With DFT-PBEsol, we obtain for DyCuOSe (space group P4/nmm) a cell volume V (Z = 2) of 127.6 Å³. Calculations on BaZn₂O₃ (space group Immm) with DFT-r2SCAN yield a conventional cell volume (12 atoms) of 159.3 Å³. With DFT-PBEsol, we obtain for HfCr₂N₃ (space group I4/mmm) a cell volume V of 117.1 Å³ and a number of formula units Z of 2. With DFT-r2SCAN, we obtain for Au₂Ca₂BiSb (space group P-4m2) a cell volume of 159.7 Å³, a number of atoms in the cell of 6 and a volume per atom of 26.61 Å³. With DFT-PBEsol, we obtain for ordered Al₀.₅In₀.₅N (space group P-4m2) a conventional cell volume of 51.11 Å³ and a number of atoms in the cell of 4. With DFT-HSE06, we obtain for Be₃Cd₃Se₂Te₄ (space group P3m1) a cell volume of 319.7 Å³ and a number of atoms in the cell of 12. With DFT-r2SCAN, we obtain for Y2Mg3Rh8Bi3 (space group P4/mmm) a conventional cell volume of 277.6 Å³ and a number of formula units Z of 1. With DFT-PBEsol, we obtain for Al₃S₄ (space group Cmmm) a conventional cell volume (Z = 2) of 242.7 Å³. Calculations on C10H10Cl2CdN6O2 (space group P-1) with PET-OMat-S+D3(BJ) (machine-learned potential) yield a unit cell volume (Z = 1) of 333.6 Å³. With r2SCAN+rVV10, we obtain for Ag₃SbI₂Cl₆ (space group C2/m) a unit cell volume (24 atoms) of 649.2 Å³ and a volume per atom of 27.05 Å³. With r2SCAN+rVV10, we obtain for HgTe₅ (space group P3₂21) a unit cell volume (Z = 3) of 599.2 Å³. With PET-OMat-S (machine-learned potential), we obtain for PdCuIn₂ (space group P-6m2) a cell volume (4 atoms) of 73.91 Å³. With DFT-r2SCAN, we obtain for La₄Te₂SeS₅ (space group P1) a unit-cell volume of 313.1 Å³ and a number of formula units Z of 1. With PET-OMat-S (machine-learned potential), we obtain for Pd₆NiAl₂ (space group Fmmm) a unit cell volume (Z = 4) of 516.7 Å³ and a volume per atom of 14.35 Å³. Calculations on Zr2Si3C4Ge (space group R3m) with rev-vdW-DF2 yield a unit cell volume (hexagonal axes, 30 atoms) of 414.2 Å³. Calculations on K₂H₂Te (space group C2/c) with PET-OMat-S (machine-learned potential) yield a volume of the conventional unit cell of 563.7 Å³ and a number of atoms in the cell of 20. Calculations on anti-Th3P4-type La₄Bi₃ with PET-OMAD-S (machine-learned potential) yield a unit cell volume (Z = 4) of 929.1 Å³. Calculations on PbMg₂₃Zn₈S₃₂ (space group P-42m) with r2SCANh yield a unit-cell volume of 1418 Å³ and a number of formula units Z of 1. With PET-OMAD-S+D3(BJ) (machine-learned potential), we obtain for wurtzite-stannite Cu₂HgGeS₄ a unit cell volume of 301.1 Å³ and a number of formula units Z of 2. With B3LYP, we obtain for CsCu2I3 (space group Cmcm) (remark: it relaxed far from the starting structure) a unit cell volume (Z = 4) of 1005 Å³ and a volume per atom of 41.87 Å³. Calculations on B₂NP (space group P3m1) with DFT (LDA) yield a volume of the unit cell (12 atoms) of 122.7 Å³. Calculations on Co₃RuNi₄ (space group P4/mmm) with MACE-MPA-0 (machine-learned potential) yield a unit cell volume of 91.41 Å³, a number of formula units Z of 1 and a volume per atom of 11.43 Å³. With DFT-r2SCAN, we obtain for NaCdTl (space group Cmcm) a unit cell volume of 645.4 Å³, a number of atoms in the cell of 24 and a volume per atom of 26.89 Å³. With DFT-r2SCAN, we obtain for Eu₃Pt₂ (space group R-3) a cell volume (hexagonal axes) of 1211 Å³ and a number of formula units Z of 9. With Tersoff (force field), we obtain for low cristobalite (silicon(IV) oxide) a volume of the unit cell (Z = 4) of 183.7 Å³. Calculations on GaAlP₂ (space group P3m1) with DFT (LDA) yield a unit cell volume of 80.31 Å³ and a number of formula units Z of 1. Calculations on YSeF (yttrium selenide fluoride) (space group Cmcm) with DFT-HSE06 yield a unit cell volume of 264.8 Å³ and a number of formula units Z of 4. With Tersoff (force field), we obtain for GeSi2 (space group Imma) a volume of the conventional unit cell of 250.1 Å³ and a number of atoms in the cell of 12. With DFT-r2SCAN, we obtain for CeFe₈Co₄ (space group I4/mmm) a conventional cell volume of 338.8 Å³, a number of atoms in the cell of 26 and a volume per atom of 13.03 Å³. Calculations on BaAg2SiSe4 (space group I222) with SevenNet-0 (machine-learned potential) yield a cell volume V of 436.3 Å³ and a number of formula units Z of 2. Calculations on PdCu2AuSn2 (space group I4mm) with DFT-PBE yield a cell volume (12 atoms) of 215.1 Å³ and a volume per atom of 17.93 Å³. With r2SCAN+rVV10, we obtain for Sc₂S₃ (discandium trisulfide) (space group C2/c) a unit-cell volume (Z = 4) of 419.6 Å³.